MACE-MPA-0 (machine-learned potential) gives ordered Mg0.5Cd0.5S (space group R3m) a relative energy E_rel (reference: P-4m2 structure) of 5.20 meV per atom.